First-principles data

According to r2SCAN+SOC, the tantalum vanadium nitride Ta₂VN₃ (P6₃/mmc, hexagonal) has a cell volume per atom of 10.1 Å³ per atom. According to r²SCAN, Sc₅Ge₂Te₂ (Cmce, orthorhombic) has a Te 5s orbital occupancy per atom of 1.7, an occupied Te 5s band center relative to the Fermi level of -12.76 eV, a Te 5p orbital occupancy per atom of 4.6 and an occupied Te 5p band center relative to the Fermi level of -4.45 eV. At the r2SCAN+rVV10 level, Ba₂GeTe₃ (C2/c, monoclinic) shows a b-axis hole effective mass of 1.3 mₑ, a hole effective mass at 10° from the c axis of 1.6 mₑ and an effective hole mass along a direction tilted 10° from the normal to the b–c plane of 2.4 mₑ. At the r2SCAN+U level, langasite-type Ba₃Co₃(TeO₆)(PO₄)₂ (evaluated at temperature T = 300 K) shows a cubic-to-harmonic force ratio in percent at classical thermal displacements of 14, a percentage share of four-phonon interactions in the scattering of heat-conducting phonons of 16 and a coherences' conductivity κ_C as a percentage of total lattice thermal conductivity of 24. According to r2SCAN+DMFT at 600 K with a fixed double counting, intermetallic HfCoRhSn (F4̄3m, cubic) (double counting: fixed, bands: r2scan, kelvin: 600) has a smaller of the magnetic-ion shares of the valence and conduction band edge states in DMFT, taken as 0 when no gap exists or a wide band sets it of 0.00 %. According to PBEsol, the rubidium scandium telluride RbScTe₂ (P6₃/mmc, hexagonal) (biaxial ε_∥ = +0.8%, (0001) plane) (remark: without LO-TO splitting) has a highest Γ-point phonon frequency of 238 cm⁻¹. According to r2SCAN + spin-orbit coupling, AgInTe₂ (silver indium ditelluride) (Pna2₁, orthorhombic) (remark: The undoped crystal's own electrons and holes change the coefficient by 10 μV/K or more up to 10¹⁸ per cm³ at 600 K and up to 10¹⁹ at 900 K, and the second set's often at heavier doping and lower temperature too. Those values, of which some even have their sign reversed, hang on the gap, and on giving electrons and holes the same relaxation time. r2SCAN usually makes a gap too narrow. HSE06 gives these bands a gap of 0.85 eV) has a S_a (undoped, 300 K) of -513 uV/K, a S_a (undoped, 600 K) of -292 uV/K, a S_a (undoped, 900 K) of -197 uV/K, a S_b (undoped, 300 K) of -649 uV/K, a S_b (undoped, 600 K) of -328 uV/K and a S_b (undoped, 900 K) of -221 uV/K. At the r²SCAN level, molybdenum borosilicide T2 phase shows a formation energy per atom of -0.43 eV/atom. According to HSE06, a Ga_Nb center in Nb₂O₅ glass (remark: this method failed its lab check; a learned potential made the glass) has a σ[ε(0/-1)] over sites, level referenced to the VBM of 0.39 eV, a σ[ε(-1/-2)] over sites, level referenced to the VBM of 0.28 eV and a σ[ε(0/-2)] over sites, level referenced to the VBM of 0.18 eV. According to r2SCAN+rVV10, the silver chromium selenide Ag₃CrSe₄ (P4̄3m, cubic) has an average on-site IFC (Ag) of 73 N/m, an average on-site IFC (Cr) of 180 N/m and an average on-site IFC (Se) of 119 N/m. According to r²SCAN, the platinum tin phosphide Pt₇SnP₂ (I4/mmm, tetragonal) has an electric field gradient V_zz at Sn of 5.96 ×10²¹ V/m², a tin electric field gradient (EFG) asymmetry parameter of 0.00, an electric field gradient V_zz at P of -0.23 ×10²¹ V/m² and a phosphorus electric field gradient (EFG) asymmetry parameter of 0.00. At the r²SCAN level, Sc2Rh5Ir (Pbam) shows an electric field gradient V_zz at Sc of 0.28 ×10²¹ V/m², a scandium electric field gradient (EFG) asymmetry parameter of 0.07, a magnitude of C_Q(Sc) of 1.48 MHz and a highest Sc NQR frequency of 0.316 MHz.